Calculated properties

DFT (r2SCAN) predicts that hexagonal Ni3Sn has a volume of the unit cell of 100.2 Å³ and a number of atoms in the cell of 8. BEEF-vdW gives MgSc2Ta [Cmmm] a volume of the unit cell of 175.4 Å³ and a number of formula units Z of 2. DFT (PBEsol) predicts that tetragonal ScAu4 [I4/m] has a volume of the unit cell of 172.2 Å³ and a number of formula units Z of 2. MACE-MPA-0 (machine-learned potential) predicts that tetragonal MnNi3Zn4 [P4/mmm] has a volume of the unit cell of 99.53 Å³, a number of formula units Z of 1 and a volume per atom of 12.44 Å³. DFT (PBEsol) predicts that orthorhombic Ga3PAs2 [Imm2] has a volume of the unit cell of 261.2 Å³ and a number of atoms in the cell of 12. DFT (PBEsol) predicts that tetragonal AuInGeSe4 [I-4] has a volume of the unit cell (14 atoms) of 351.8 Å³ and a volume per atom of 25.13 Å³. DFT (PBEsol) gives orthorhombic YNiAg [Cmcm] a volume of the unit cell of 218.0 Å³ and a number of formula units Z of 4. hybrid DFT (HSE06) gives tetragonal Ca4BiTe2Br [I4/mmm] a volume of the unit cell of 518.9 Å³ and a number of atoms in the cell of 16. MACE-MPA-0 (machine-learned potential) predicts that orthorhombic platinum silicide (PtSi) [Pmmn] has a volume of the unit cell (Z = 2) of 57.80 Å³. DFT (r2SCAN) gives tetragonal La2CuCdAs2O2 [P-4m2] a volume of the unit cell (Z = 1) of 156.8 Å³. rigid-ion Morse (force field) gives Ge3SnO8 [P2/m] a volume of the unit cell (12 atoms) of 120.0 Å³. PET-MAD-S 1.6 (machine-learned potential) predicts that trigonal Ga3B3As4Sb2 [P3m1] has a volume of the unit cell (12 atoms) of 235.1 Å³ and a volume per atom of 19.59 Å³. hybrid DFT (HSE06) predicts that monoclinic Na2Ca3(O2)4 [C2/c] has a volume of the unit cell of 656.8 Å³, a number of atoms in the cell of 52 and a volume per atom of 12.63 Å³. r2SCAN+rVV10 gives orthorhombic BeHI [Cmc2_1] a volume of the unit cell of 239.2 Å³ and a number of atoms in the cell of 12. r2SCAN+rVV10 predicts that monoclinic BeSnF4 [C2/c] has a volume of the unit cell (Z = 4) of 320.9 Å³. DFT (r2SCAN) gives orthorhombic PaO2(IO3) [Pmn2_1] a volume of the unit cell (28 atoms) of 491.1 Å³ and a volume per atom of 17.54 Å³. DFT (r2SCAN) predicts that orthorhombic aluminum antimonate (AlSbO4) [Cmcm] has a volume of the unit cell of 277.0 Å³, a number of formula units Z of 4 and a volume per atom of 11.54 Å³. DFT (r2SCAN) gives CrIr2Ru3 [Amm2] a volume of the unit cell (12 atoms) of 161.4 Å³ and a volume per atom of 13.45 Å³. DFT (PBEsol) predicts that tetragonal Ti4Ta3VN4 [I4mm] has a volume of the unit cell (Z = 2) of 290.6 Å³ and a volume per atom of 12.11 Å³. DFT (r2SCAN) gives Hf2RuGe2 [P4/mbm] a volume of the unit cell of 170.1 Å³, a number of atoms in the cell of 10 and a volume per atom of 17.01 Å³. DFT (PBE) predicts that anatase titanium dioxide has a volume of the unit cell (Z = 4) of 140.4 Å³. DFT (r2SCAN) predicts that rhombohedral SbAlO3 [R3m] has a volume of the unit cell (hexagonal axes) of 170.1 Å³, a number of atoms in the cell of 15 and a volume per atom of 11.34 Å³. DFT (r2SCAN) predicts that ScCr4Al8 [I4/mmm] has a volume of the unit cell (26 atoms) of 410.0 Å³. HSEsol gives rhombohedral AgBS2 [R3] a volume of the unit cell (hexagonal axes) of 944.6 Å³, a number of formula units Z of 9 and a volume per atom of 26.24 Å³. GFN1-xTB (tight binding) predicts that NbWS4 [P-6m2] has a volume of the unit cell (Z = 1) of 100.8 Å³ and a volume per atom of 16.80 Å³. r2SCAN+rVV10 predicts that BiPtTe [P213] has a volume of the unit cell of 299.4 Å³ and a number of atoms in the cell of 12. DFT (r2SCAN) predicts that tetragonal Ru2CoCuAl2 [P4/mmm] has a volume of the unit cell (6 atoms) of 74.68 Å³. hybrid DFT (HSE06) gives orthorhombic LiGaSeS [Pna2_1] a volume of the unit cell of 349.9 Å³ and a number of formula units Z of 4. PBE+D3(BJ) gives CdZnSe2 [P3m1] a volume of the unit cell (4 atoms) of 103.9 Å³. PET-MAD-S 1.6 (machine-learned potential) predicts that hexagonal LaTeF [P-6m2] has a volume of the unit cell of 72.84 Å³ and a number of formula units Z of 1. DFT (PBE) predicts that tetragonal Be2RuPt [P4/mmm] has a volume of the unit cell of 43.58 Å³ and a number of atoms in the cell of 4. DFT (PBEsol) predicts that beta-NaFeO2-type zinc germanium nitride has a volume of the unit cell of 181.2 Å³ and a number of atoms in the cell of 16.